DFT results

Within DFT-r2SCAN, Ag2ZnGeSeTe3 in Cm is found to have an average distance from the Zn site to its 4 nearest neighbors of 2.642 Å.